DFT results

Ti2CuAl2 [R3m], -2% uniaxial strain along [0001]; EAM (force field); volume: 16.2 Å³/atom
amorphous (SiO₂)₀.₆₄₂(B₂O₃)₀.₁₈₅(CaO)₀.₁₂₃(La₂O₃)₀.₀₄₉; r2SCAN+rVV10 (remark: a learned potential made the glass); electronic dielectric constant: 2.40; static dielectric constant: 5.97
Ag2 S3 Te1 [Cmc2₁]; r2SCAN+rVV10 (remark: elastically unstable); elastic constant (C44): -4.8 GPa; elastic constant (C55): 10.2 GPa; elastic constant (C66): 0.0 GPa
Br7 Nb3 Po1 [P3m1]; r2SCAN+rVV10; energy above hull: 11 meV/atom; cohesive energy: 4.04 eV/atom; density: 5.65 g/cm³; formation energy with spin-orbit coupling: -1.006 eV/atom
Mg3As2 [Ia-3]; DFT (r2SCAN); mean longitudinal polar phonon: 37 meV
V3Mo2Ru [Cmmm], 99Ru Mössbauer spectrum; DFT (r2SCAN); isomer shift against Ru metal (Ru): 0.11 mm/s; quadrupole coupling (Ru): -0.18 mm/s; field gradient Vzz (Ru): -2.38 ×10²¹ V/m²; field gradient's asymmetry (Ru): 0.06
Ga1 Sb3 Ti5 [P6₃/mcm]; DFT (r2SCAN); volume: 17.8 Å³/atom
GaTi3O6 [P63/mcm]; r2SCAN+U; net moment: 0.00 μB/atom
Ag3 F7 Fe1 [Cmmm]; r2SCAN+U (remark: has imaginary modes); most imaginary phonon frequency: -53 cm-1
PbI₂/MoSe₂ vdW heterojunction; r2SCAN+rVV10 with HSE06 band edges (remark: this method failed a lab check: barrier for holes); hole barrier from the lower sheet into the upper: 1.19 eV
As2 Ni10 Se1 Te3 [Amm2]; r2SCAN+D3(BJ); density: 8.024 g/cm³; mean distance to the nearest neighbour: 2.418 Å; lattice constant a: 5.211 Å; lattice constant b: 5.209 Å; lattice constant c: 18.28 Å; mean distance from Te to its 4 nearest neighbours: 2.482 Å
Hf2 In3 Sc1 [P4/mmm]; DFT (r2SCAN); states at the Fermi level: 0.51 per eV per atom
Bi2TeO6 [Cmce], at 9 GPa; PET-OMat-S (machine-learned potential); volume: 13.0 Å³/atom
Cu1 Pd6 Zr1 [P4/mmm]; DFT (r2SCAN); reflectance (450 nm): 61 %; reflectance (550 nm): 57 %; reflectance (633 nm): 55 %; reflectance (650 nm): 53 %
Ba2 Mn2 O5 [Pbam], temperature: 600 K; r2SCAN+U; lattice thermal conductivity within one 100 nm grain (a): 2.3 W/(m K); lattice thermal conductivity within one 100 nm grain (b): 2.1 W/(m K); lattice thermal conductivity within one 100 nm grain (c): 3.2 W/(m K)
Fm-3m SrS(100)/Ibam SiS₂(010) heterostructure; r2SCAN+rVV10 with HSE06 band edges; valence offset (film less substrate): 1.60 eV; conduction offset (film less substrate): 1.14 eV